According to DFT (r2SCAN), YbIrGe [P4/nmm] has a total spin moment per formula unit of 0.00 μB.

According to r²SCAN+D4, 1T-HfSe2 [P-3m1] has a total magnetic moment of 0.00 μB per formula unit.

According to hybrid DFT (HSE06), CrWPt8Pd2 [Fmmm] (remark: another spin order may be lower) has a magnetic moment per formula unit of 1.14 μB.

According to DFT (r2SCAN), CaGeH [Cmcm] has a magnetic moment per formula unit of 0.00 μB.

According to DFT (r2SCAN), NaMnGa2As [P4/nmm] has a net magnetic moment of 0.00 μB per formula unit.

According to r²SCAN+rVV10, Zr2FeP2 [P63mc] has a magnetic moment per formula unit of 0.00 μB.

At the DFT (r2SCAN) level, SrCaU2O8 [R-3m] shows a total spin moment of 0.00 μB/formula unit.

According to r²SCAN+rVV10, ThSeS [Pnma] has a net magnetic moment of 0.00 μB/formula unit.

According to BLYP, FeNi2Pt [P4/mmm] has a net moment per formula unit of 4.70 μB.

According to DFT (r2SCAN), Ti5Si3 [I4/mcm] has a magnetic moment of 0.00 μB per formula unit.

According to DFT (r2SCAN), LaIrSi [I41md] has a total magnetic moment of 0.00 μB per formula unit.

According to DFT (r2SCAN), Zr4ON [I41md] has a total magnetic moment of 0.00 μB/formula unit.

According to DFT (r2SCAN), KMgB4 [P6/mmm] has a magnetic moment of 0.00 μB/formula unit.

At the r²SCANh level, Li16Tl15Zn16AuS32 [P1] shows a magnetic moment per formula unit of 0.00 μB.

According to DFT (r2SCAN), Pa5N7Te3 [P4/nmm] has a total spin moment per formula unit of 0.00 μB.

At the DFT-LDA level, Ti5FeZn4 [P4/mmm] shows a net magnetic moment of 0.09 μB/formula unit.